First-principles data

| Formula | Space group | experimental value | Functional | Remark | Formation energy from the elements [eV per atom] |
|---|---|---|---|---|---|
| Cs2SbO3F | I4mm | - | PBEsol+D3 | - | -1.99 |
| K2AgRuBr6 | R-3m | - | r²SCAN+rVV10 | - | -1.00 |
| ordered Rb0.2Na0.8Br | C2/m | - | r²SCAN+rVV10 | - | -1.81 |
| Sr2Nb2O7 | C2/m | - | TPSS | doubtful: it includes the strain energy of another functional's geometry | -2.93 |
| La3CoRu | P2_1/m | - | r2SCAN | - | -0.14 |
| ordered ZnTe0.8Se0.2 | P3m1 | - | r²SCAN+rVV10 | - | -0.57 |
| Fe2CoPt | P-6m2 | - | optB88-vdW | - | 0.04 |
| CaNiCuSi2 | I-4m2 | - | PBEsol | - | -0.56 |
| LaRhSb2 | P4/nmm | - | PBEsol | - | -0.86 |
| Al9CrO12(BO3)2 | P1 | - | r²SCAN+U | - | -3.20 |
| IrNi2Cu2 | Imm2 | - | MACE-MPA-0 (machine-learned potential) | - | 0.09 |
| Sc(Se2O6)(SeO3) | Cc | - | r2SCAN | - | -1.24 |
| BaMg2Pb2 | P4/nmm | - | r2SCAN | - | -0.51 |
| YZrCo2Al | Imm2 | - | r2SCAN | - | -0.29 |
| monazite LaPO4 | - | formation enthalpy = -1912.5 kJ/mol (monoclinic, 298 K) | PET-MAD (a learned potential that was trained on r²SCAN), at its own relaxed structure and not DFT's | - | -3.29 |
| NaBiTi2O6 | P4mm | - | PBEsol | - | -2.47 |